Simulation summary

## C15H12ClN3O [P-1]
r²SCAN+rVV10 results
electron mass (at 5° from b): 4.6 m_e
electron mass (at 14° from [101]): 16 m_e
electron mass (at 21° from [10−1]): 40 m_e

## SrGa2Br8 [C2/m]
r²SCAN+rVV10 results
electron mass (normal to the bc plane): 0.33 m_e
electron mass (along b): 0.53 m_e
electron mass (along c): 0.66 m_e

## TlCuCdS2 [P2/c]
r²SCAN+rVV10 results
electron mass (at 9° from c): 0.31 m_e
electron mass (along b): 0.33 m_e
electron mass (at 9° from the normal to the bc plane): 0.99 m_e

## SrEuCl2F2 [P4mm]
r2SCAN results
electron mass (in the ab plane): 0.51 m_e
electron mass (along c): 1.0 m_e

## Ac2CdN2Br2 [C2/m]
r²SCAN+rVV10 results
electron mass (along b): 0.31 m_e
electron mass (at 15° from [10−1]): 0.35 m_e
electron mass (at 10° from [101]): 0.62 m_e

## SrMn(PO4)2 [P-1]
r²SCAN+U results
electron mass (at 13° from b): 11 m_e
electron mass (at 16° from the normal to the bc plane): 24 m_e

## C12H12BIN2O3 [P-1]
r²SCAN+rVV10 results
electron mass (at 3° from a): 1.9 m_e
electron mass (at 9° from c): 3.7 m_e

## Fe2GaO2(BO3) [Pbam]
r²SCAN+U results
electron mass (along c): 0.40 m_e
electron mass (along a): 0.46 m_e
electron mass (along b): 0.47 m_e